DFT results

SnPt3Te8 (space group No. 12) was studied in r2SCAN+D3(BJ)-ATM, where its unit-cell volume (Z = 2) equals 643.5 Å³.
Within CHGNet 0.3.0 (machine-learned potential), molybdic oxide (space group No. 9) (remark: doubtful) is found to have a unit-cell volume (Z = 4) of 237.5 Å³.
Within PBE, AlIn2Ga2P3As2 (space group No. 8) is found to have a unit cell volume of 480.7 Å³ and a number of formula units Z of 2.
MgHg2Zn3Se6 (space group No. 25) was studied in HSE06, where its cell volume V equals 307.8 Å³ and its number of atoms in the cell equals 12.
Within r2SCAN+rVV10, Fe2Ga7N9 (space group No. 157) is found to have a cell volume (18 atoms) of 203.4 Å³.
FrOsF6 (space group No. 166) was studied in r2SCAN, where its unit cell volume (hexagonal axes, 24 atoms) equals 471.2 Å³.
BAl6N6Sb (space group No. 160) was studied in MACE-MPA-0 (machine-learned potential), where its unit cell volume (hexagonal axes) equals 491.9 Å³ and its number of formula units Z equals 3.
filled skutterudite CeRu4As12 was studied in r2SCAN, where its unit cell volume equals 620.5 Å³ and its number of formula units Z equals 2.
Within r2SCAN+U, nickel orthotellurate (space group No. 148) is found to have a volume of the unit cell (hexagonal axes) of 653.4 Å³ and a number of formula units Z of 6.
Within PBEsol, LaAuSb2 (space group No. 129) is found to have a cell volume of 202.5 Å³ and a number of atoms in the cell of 8.
Within r2SCAN, RuCuZn2 (space group No. 123) is found to have a cell volume V (4 atoms) of 51.56 Å³.
Within r2SCAN, potassium tetrachromate (space group No. 7) is found to have a cell volume of 602.3 Å³ and a number of formula units Z of 2.